crystal	symmetry	functional	result	experimental value
C₁₄H₁₂N₄O₅	P-1	HSE06 hybrid DFT	theoretical VBM–CBM gap 2.31 eV	-
Mo2RhPt6	C2/m	r2SCAN meta-GGA	G-modulus 123 GPa; E 323 GPa; Poisson's ratio ν 0.31; crystallographic density Dx 18 g/cc; B 286 GPa; AU 0.49	-
NbS2ICl	P-1	r²SCAN+rVV10	average volume per atom 25.2 Å³/atom	-
Rb₂UO₂F₄	C2/m	r2SCAN meta-GGA	E_hull 0.0 meV atom⁻¹; E_coh 5.14 eV/atom; crystallographic density Dx 5.27 g/cc; formation enthalpy with spin-orbit coupling -3.358 eV/atom	-
Ca₂Cu₂ZrS₅	C2/m	r2SCAN meta-GGA	conduction-band effective mass along b 0.30 mₑ; electron effective mass along a direction 10° from [10−1] 0.43 mₑ; electron effective mass along a direction 10° from [101] 3.3 mₑ	-
LaMg₃Bi₃	P6₃/m	r²SCAN+rVV10	size of the Mg NMR quadrupolar coupling CQ 4.95 MHz; max. NQR freq. (Mg) 1.41 MHz; bismuth electric field gradient (Vzz) 12.7 ×10²¹ V/m²; Bi-site field-gradient asymmetry parameter 0.17; size of the Bi NMR quadrupolar coupling CQ 129 MHz; max. NQR freq. (Bi) 21.5 MHz	-
Sc₂Ag₃Sn₃	Pmmm	r2SCAN meta-GGA	N(EF) with SOC 0.34 per eV per atom	-
Pd₂Pt₄Ag	C2/m	r2SCAN meta-GGA	average Bader volume of Pd 14.6 Å3; average Bader volume of Pt 16.1 Å3; average Bader volume of Ag 14.1 Å3	-
MnPtCu₂	P4/mmm	r2SCAN meta-GGA	ε2^inter(3 eV) 13; ε2^inter(5 eV) 5.6	-
RbFeS2	Immm	r²SCAN+rVV10	crystallographic density Dx 3.29 g/cc	RbFeS2 (C2/c): density = 3.21 g/cm³ (X-ray density, X-ray diffraction)
BaSbAsO₆	P312	r2SCAN meta-GGA	static dielectric constant κ 9.9	-
BaS(100) [Fm-3m]/CdTe(100) [F-43m] interface	-	r²SCAN+rVV10	work of interfacial separation 0.597 J/m^2; closest atomic contact across the interface 2.58 Å; interface dipole potential -1.55 eV	-